Simulation summary

Crystal & Symmetry & System & Functional & Remark & Result & experimental value \\
\hline
hexagonal MnAl6Si2 & P-62m, no. 189 & - & r²SCAN & - & electric field gradient Vzz at Mn 4.55 ×10²¹ V/m²; asymmetry parameter of the electric field gradient at Mn 0.03; magnitude of the Mn quadrupole coupling constant 36.3 MHz; highest NQR transition frequency for Mn 10.9 MHz; electric field gradient Vzz at Si 2.18 ×10²¹ V/m²; asymmetry parameter of the electric field gradient at Si 0.03 & - \\
trigonal calcium bismuthide (Ca3Bi2) & P-3m1, no. 164 & - & r²SCAN+rVV10 & - & pressure coefficient of the band gap dE_g/dP -262 meV/GPa; calculated hydrostatic deformation potential of the gap (dE_g/dlnV) 6.50 eV; calculated volume deformation potential of the minimum direct band gap 3.21 eV; modulus of hydrostatic compression 24.8 GPa & - \\
MgCd3Zr4Zn4 & I4mm & - & HSE & - & calculated VBM–CBM gap 0.00 eV & - \\
orthorhombic PdN2Se & Cmcm, no. 63 & - & r²SCAN+rVV10 & - & L* (CIELAB colour) 57; CIELAB red-green coordinate a* 13; colour coordinate b* 3; CIELAB chroma 13 & - \\
tetragonal CaMg3La2 & P4/mmm, no. 123 & - & GGA-PBEsol & - & bulk resistivity at room temperature 63.2 μΩ-cm & - \\
BaErCuTe2Se & Cmcm & - & r²SCAN+rVV10 shifted to the HSE06 gap & 4f levels left out & calculated excess of the optical onset over the energy gap 0.63 eV; direct optical absorption onset E_onset at 10 μm⁻¹ 3.04 eV; coefficient of direct absorption for 589 nm light 2.0 per μm; photovoltaic efficiency limit of a 0.5 μm film from direct optical transitions 15.0 % & - \\
monoclinic TlSr2YCl8 & P2/m, no. 10 & - & r²SCAN+rVV10 & - & enthalpy of formation -2.50 eV/atom & - \\
tetragonal Ta2VGa2 & P4/mbm, no. 127 & - & r²SCAN & - & 5d orbital population per Ta atom (occupied states) 4.1; mean energy of the filled tantalum 5d states measured from the Fermi level -2.14 eV; 3d orbital population per V atom (occupied states) 3.8; mean energy of the filled vanadium 3d states measured from the Fermi level -1.23 eV; 4s orbital population per Ga atom (occupied states) 1.0; mean energy of the filled gallium 4s states measured from the Fermi level -7.44 eV & - \\
tetragonal Ga2SiTe & I-42d, no. 122 & - & PET-OMAD-S (machine-learned potential) & - & lowest zone-centre optic mode frequency (negative when imaginary) 58.87 cm-1 & - \\
rhombohedral LaY3O6 & R3, no. 146 & - & r²SCAN+U, at the ground state's structure & - & estimated EC − E_5d(Ce³⁺) 0.47 eV & - \\
orthorhombic LiPrSn2 & Cmcm, no. 63 & - & r²SCAN & - & ρ_calc 6.50 g/cc & - \\
Zr5Al4 & P63/mcm & (0001) surface, ending in half a plane of Zr2Al over Zr3Al3 & r²SCAN & - & E_surf 1.92 J/m2 & - \\
orthorhombic Y2NCl3 & Pbcn, no. 60 & - & r²SCAN & - & me* 1.30 m_e & - \\
Fm-3m Cu(100) on Pna21 CdP2(010), fit 3 & - & - & r²SCAN+rVV10 with HSE06 band edges & this method failed a lab check: a barrier's change between two metals on one substrate & n-type Schottky barrier height 1.35 eV; p-type Schottky barrier height 0.765 eV & Cu on CdP2: Schottky barrier for electrons 0.85 eV (single crystal, 2e+17 carriers per cm³, n-type, electrochemically deposited metal, cleaved surface, capacitance-voltage) \\
monoclinic KHf4Nb2N9 & P2/m, no. 10 & - & r²SCAN & - & enthalpy of formation -1.45 eV/atom & - \\
Na3SnBi2 & C2/m & - & r²SCAN+rVV10 & - & ρ_calc 6.07 g/cc; cohesive energy 2.33 eV/atom; DOS at EF 0.217 per eV per atom & - \\